First-principles data

Crystal & Symmetry & Method & Result \\
\hline
Sb$_2$SeS$_2$ & R3m, No. 160 & r²SCAN+rVV10 & volume of the unit cell (hexagonal axes) 378.4 Å³; number of atoms in the cell 15 \\
Ti$_3$MgLa$_2$Sr$_2$O$_{12}$ & P1, No. 1 & r²SCAN & conventional cell volume 241.4 Å³; number of formula units Z 1 \\
BiLiOSe & P4/nmm, No. 129 & HSE & volume of the conventional unit cell 140.5 Å³; number of formula units Z 2 \\
HfSb$_2$O$_4$S & P4/mmm, No. 123 & r²SCAN+rVV10 & unit-cell volume (Z = 1) 110.4 Å³ \\
Ba$_4$AsTe$_2$I & I4/mmm, No. 139 & GGA-PBEsol & unit cell volume (16 atoms) 653.0 Å³ \\
Au3InSb & P2/m & GGA-PBE & unit-cell volume (Z = 2) 231.9 Å³; volume per atom 23.19 Å³ \\
Al$_4$W & Cm, No. 8 & PET-OMATPES (a learned potential that was trained on r²SCAN), at its own relaxed structure and not DFT's & unit-cell volume (Z = 6) 473.7 Å³ \\
SbTaCl$_8$ & Cmmm, No. 65 & PBE+D3(BJ) & cell volume (Z = 2) 541.9 Å³ \\